Calculated properties

Formula & Symmetry & Theory & Result \\
\hline
BiFePaO6 & Cmm2 & r2SCAN+U & convex hull distance ΔE_hull 129 meV per atom; density 7.94 g/cm³; heat of formation with spin-orbit effects included -2.264 eV per atom \\
BaMnSe3 & C2/c & r2SCAN+rVV10 & convex hull distance ΔE_hull 26 meV per atom; atomization energy per atom 4.11 eV per atom; density 5.67 g/cm³ \\
Rb2LiCoH6 & P-3m1 & r2SCAN & convex hull distance ΔE_hull 0.0 meV per atom; atomization energy per atom 2.55 eV per atom; density 2.90 g/cm³ \\
AgTeO3 & P2_1/m & r2SCAN & convex hull distance ΔE_hull 0.0 meV per atom; atomization energy per atom 3.53 eV per atom; density 6.81 g/cm³; heat of formation with spin-orbit effects included -0.785 eV per atom \\
BaCa2Zn & Immm & r2SCAN & convex hull distance ΔE_hull 43 meV per atom; atomization energy per atom 2.00 eV per atom; density 3.06 g/cm³ \\
Tl3NiMn2Cl9 & P-3m1 & r2SCAN+U & convex hull distance ΔE_hull 20 meV per atom; density 4.99 g/cm³; heat of formation with spin-orbit effects included -1.299 eV per atom \\
CsMnScCl6 & P312 & r2SCAN+U+rVV10 & convex hull distance ΔE_hull 32 meV per atom; density 2.60 g/cm³ \\
RbKRuO4 & P2_1/m & r2SCAN & convex hull distance ΔE_hull 40 meV per atom; atomization energy per atom 4.20 eV per atom; density 3.36 g/cm³ \\